DFT results

| Compound | Symmetry | Case | Functional | Result |
|---|---|---|---|---|
| IrV2O7 | C2/c | - | PET-MAD, harmonic, on a structure that the potential relaxed and DFT didn't | upper edge divided by lower edge of the lowest-frequency gap in the phonon spectrum computed with a machine-learning force field (1 without a gap) 1.11; ZPE (MLIP) 74.4 meV/atom; vibrational entropy at 298 K by a learned potential 162 J/(mol K) |
| Rh2RuTe6 | C2/m | - | PET-MAD, harmonic, on a structure that the potential relaxed and DFT didn't | upper edge divided by lower edge of the lowest-frequency gap in the phonon spectrum computed with a machine-learning force field (1 without a gap) 1; ZPE (MLIP) 26.1 meV/atom; vibrational entropy at 298 K by a learned potential 331.2 J/(mol K) |
| Ni7BeGe4 | Pm | element: Be | a learned potential, harmonic, on a structure that the potential relaxed and DFT didn't | upper edge divided by lower edge of the lowest-frequency gap in the phonon spectrum computed with a machine-learning force field (1 without a gap) 1.06; ZPE (MLIP) 35.0 meV/atom; vibrational entropy at 298 K by a learned potential 372 J/(mol K); MLIP-predicted mean beryllium phonon frequency 308 cm-1; rms displacement of Be along one axis at 298 K from a machine-learned potential 0.116 Å |
| BiCoGaO6 | P321 | - | PET-OMat, harmonic, on a structure that the potential relaxed and DFT didn't | upper edge divided by lower edge of the lowest-frequency gap in the phonon spectrum computed with a machine-learning force field (1 without a gap) 1.15; ZPE (MLIP) 65.4 meV/atom; vibrational entropy at 298 K by a learned potential 171.9 J/(mol K) |
| Ti2CN4 | Pnma | - | PET-MAD, harmonic, on a structure that the potential relaxed and DFT didn't | upper edge divided by lower edge of the lowest-frequency gap in the phonon spectrum computed with a machine-learning force field (1 without a gap) 1.28; ZPE (MLIP) 99.4 meV/atom; vibrational entropy at 298 K by a learned potential 88.9 J/(mol K) |
| Sr2Cu2HfS5 | C2/m | - | a learned potential, harmonic, on a structure that the potential relaxed and DFT didn't | upper edge divided by lower edge of the lowest-frequency gap in the phonon spectrum computed with a machine-learning force field (1 without a gap) 1; ZPE (MLIP) 33.7 meV/atom; vibrational entropy at 298 K by a learned potential 334 J/(mol K) |
| Mg2HgTe3 | Cc | - | a learned potential, harmonic, on a structure that the potential relaxed and DFT didn't | upper edge divided by lower edge of the lowest-frequency gap in the phonon spectrum computed with a machine-learning force field (1 without a gap) 1.73; ZPE (MLIP) 25.7 meV/atom; vibrational entropy at 298 K by a learned potential 255.0 J/(mol K) |
| Sr2YSnN3 | C2/m | - | PET-MAD, harmonic, on a structure that the potential relaxed and DFT didn't | upper edge divided by lower edge of the lowest-frequency gap in the phonon spectrum computed with a machine-learning force field (1 without a gap) 1.05; ZPE (MLIP) 46.5 meV/atom; vibrational entropy at 298 K by a learned potential 183.4 J/(mol K) |
| KPb2F5 | P21/c | element: F | PET-MAD, harmonic, on a structure that the potential relaxed and DFT didn't | upper edge divided by lower edge of the lowest-frequency gap in the phonon spectrum computed with a machine-learning force field (1 without a gap) 1; ZPE (MLIP) 28.0 meV/atom; vibrational entropy at 298 K by a learned potential 304.0 J/(mol K); MLIP-predicted mean fluorine phonon frequency 186 cm-1; MLIP-predicted mean force constant ⟨k⟩ of F atoms 45 N/m |
| Na2TlCl3 | P-3m1 | - | a learned potential, harmonic, on a structure that the potential relaxed and DFT didn't | upper edge divided by lower edge of the lowest-frequency gap in the phonon spectrum computed with a machine-learning force field (1 without a gap) 1; ZPE (MLIP) 22.6 meV/atom; vibrational entropy at 298 K by a learned potential 252.0 J/(mol K) |
| Ag2CuAsO4 | P1 | - | a learned potential, harmonic, on a structure that the potential relaxed and DFT didn't | upper edge divided by lower edge of the lowest-frequency gap in the phonon spectrum computed with a machine-learning force field (1 without a gap) 1.08; ZPE (MLIP) 56.6 meV/atom; vibrational entropy at 298 K by a learned potential 229.6 J/(mol K) |
| CaAg2HfO4 | Pbcn | - | PET-MAD, harmonic, on a structure that the potential relaxed and DFT didn't | upper edge divided by lower edge of the lowest-frequency gap in the phonon spectrum computed with a machine-learning force field (1 without a gap) 1.03; ZPE (MLIP) 54.8 meV/atom; vibrational entropy at 298 K by a learned potential 208.0 J/(mol K) |
| WCu | P-1 | - | PET-MAD, harmonic, on a structure that the potential relaxed and DFT didn't | upper edge divided by lower edge of the lowest-frequency gap in the phonon spectrum computed with a machine-learning force field (1 without a gap) 1.05; ZPE (MLIP) 28.8 meV/atom; vibrational entropy at 298 K by a learned potential 68.0 J/(mol K) |
| CaLa2ZrSe6 | P21/c | - | PET-MAD, harmonic, on a structure that the potential relaxed and DFT didn't | upper edge divided by lower edge of the lowest-frequency gap in the phonon spectrum computed with a machine-learning force field (1 without a gap) 1; ZPE (MLIP) 24.0 meV/atom; vibrational entropy at 298 K by a learned potential 399 J/(mol K) |
| La3ZrO | Pm-3m | - | a learned potential, harmonic, on a structure that the potential relaxed and DFT didn't | upper edge divided by lower edge of the lowest-frequency gap in the phonon spectrum computed with a machine-learning force field (1 without a gap) 1.62; ZPE (MLIP) 27.1 meV/atom; vibrational entropy at 298 K by a learned potential 195.5 J/(mol K) |
| MnNi2Bi | P-3m1 | - | PET-OMat, harmonic, on a structure that the potential relaxed and DFT didn't | upper edge divided by lower edge of the lowest-frequency gap in the phonon spectrum computed with a machine-learning force field (1 without a gap) 1; ZPE (MLIP) 27.8 meV/atom; vibrational entropy at 298 K by a learned potential 144.0 J/(mol K) |